1. orthorhombic RbAgS (No. 63): r2SCAN+rVV10 effective hole mass along the crystallographic c axis 0.79 m0, mh* along a 1.1 m0, mh* along b 3.5 m0
2. triclinic TeSe₃O (No. 1): r2SCAN+rVV10 and r2SCAN αh 1.99, Eb (hole polaron) 44 meV, mean energy of the longitudinal polar phonons 22 meV
3. trigonal InZr₆Sn₁₆RuO₄₈ (No. 162): DFT-r2SCAN (remark: the magnetic order is undecided) magnetic moment 0.04 μB/atom
4. orthorhombic Ba₂ScAs₂ (No. 72): DFT-r2SCAN mean atomic volume 32.7 Å³/atom
5. tetragonal Sc₂Hf₅N₇ (No. 139): r2SCAN with the coupling to phonons linear specific heat coefficient at the r2SCAN level 14.01 mJ/(mol K²)
6. tetragonal La₅GaTe₈ (No. 82): r2SCAN + SOC (remark: The undoped crystal's own electrons and holes change the coefficient by 10 μV/K or more up to 10¹⁸ per cm³ at 900 K, and the second set's often at heavier doping and lower temperature too. Those values hang on the gap, and on giving electrons and holes the same relaxation time. r2SCAN usually makes a gap too narrow. HSE06 gives these bands a gap of 1.38 eV) intrinsic conductivity normalised by the relaxation time τ at 600 K 8.2e-05 ×10¹⁸ per Ω m s, intrinsic conductivity normalised by the relaxation time τ at 900 K 0.0059 ×10¹⁸ per Ω m s
7. monoclinic W₂Au (No. 12): DFT-r2SCAN ρ 19.03 g/cc, avg. NN distance rNN 2.688 angstrom, unit-cell edge length a 10.29 angstrom, cell length b 3.312 angstrom, c-axis lattice parameter 6.047 angstrom, conventional-cell β 106.9 °
8. Li2CoSiO4 (Pna21): r2SCAN+U, with HSE06's ε∞ total (electronic + ionic) dielectric constant 6.3
9. tetragonal Mg₂PbSiP₄ (No. 82): DFT-r2SCAN r2SCAN-calculated ε_inf 9.44
10. orthorhombic Y₂Rh₅Sb₃ (No. 36): DFT-r2SCAN ρλ figure of merit along the worst transport axis 96.2 ×10⁻¹⁶ Ω m²
11. Fd-3m MgAl2O4(111) on R-3 La4Ti3O12(0001): r2SCAN+rVV10 with HSE06 band edges band offset VBM(MgAl₂O₄) − VBM(La₄Ti₃O₁₂) 0.03 eV, band offset CBM(MgAl₂O₄) − CBM(La₄Ti₃O₁₂) 2.80 eV
12. tetragonal La₂Hf₂O₅Se₂ (No. 139): DFT-r2SCAN lowest zone-centre optic mode frequency (negative when imaginary) 44.82 cm^-1, average ε∞ 5.221, directionally averaged long-wavelength refractive index 2.285, optical birefringence (extraordinary minus ordinary) -0.116
13. monoclinic Sr₃Cu₄Zn₂ (No. 12): DFT-r2SCAN reflectance at a wavelength of 450 nm 57 %, reflectance at a wavelength of 550 nm 69 %, reflectance at a wavelength of 633 nm 70 %, reflectance at a wavelength of 650 nm 69 %
14. K3Ag2CeBr9 (P-3m1): r2SCAN+rVV10 shifted to the HSE06 gap long-wavelength limit of the optical refractive index n∞ 2.28, high-frequency dielectric constant 5.18, 589 nm refractive index 1.54, birefringence Δn at long wavelengths 0.116, birefringence at 589 nm 0.040, direct absorption onset at α = 1 μm⁻¹ 1.35 eV
15. γ-PbGe₄O₉: HSE06+BSE binding energy of the lowest Q = 0 exciton 0.910 eV, EX (lowest bright state) 4.507 eV, refractive index n at 589 nm with electron-hole interaction 2.019; vs measured: PbGe4O9 (otjisumeite): refractive index = 1.92 (single crystal, at 589 nm, least principal value)
16. K4Ta2O7 (C2/m): r2SCAN + SOC energy separation of the spin-split valence bands 0.00 meV, spin-splitting coefficient αVB 0.00 eV Å, spin splitting of the conduction band 0.00 meV, conduction band spin splitting parameter αc 0.00 eV Å
17. orthorhombic Fe₄O₅ (No. 63): r2SCAN+U average QTAIM charge of Fe 1.67 e, average QTAIM charge of O -1.34 e
18. orthorhombic La₂BiInO₇ (No. 74), n-type carriers: HSE06 + SOC Seebeck coefficient (1e+18 cm⁻³ doping, 900 K) -532 μV/K, Seebeck coefficient (1e+19 cm⁻³ doping, 900 K) -335 μV/K, Seebeck coefficient (1e+20 cm⁻³ doping, 900 K) -155 μV/K
19. tetragonal Ca(PF₆)₂ (No. 115): DFT-r2SCAN powder SHG coefficient 0.27 pm/V, largest second-harmonic generation d coefficient for all-parallel polarisations 0.37 pm/V, Miller's ratio 0.429 pm/V
20. Cu2ZnIn2S5 (Cm), interstitial H: r2SCAN with HSE06 band edges transition level ε(+1/−1) measured from the VBM 0.94 eV, transition level ε(+1/−1) measured down from the CBM 0.22 eV
21. triclinic ZnAs₂F₁₂ (No. 2): r2SCAN+D3(BJ) calculated direct band gap 5.500 eV
22. hexagonal Ti₂V₃Ru (No. 194): DFT-r2SCAN (remark: metallic, and in good metals electrons carry most of the heat) Pugh ratio (K/G) 2.52, longitudinal wave velocity 6.63 km s⁻¹, shear wave velocity 3.38 km s⁻¹, mean sound velocity vm 3.78 km s⁻¹, ΘD 459 K, κL,min 1.2 W m-1 K-1
23. trigonal AcCrPuO₆ (No. 163): r2SCAN+U magnetic moment 0.56 μB/atom
24. MgZnMn2O6 (R3): r2SCAN+U convex hull distance ΔE_hull 2 meV per atom, ρ 5.05 g/cc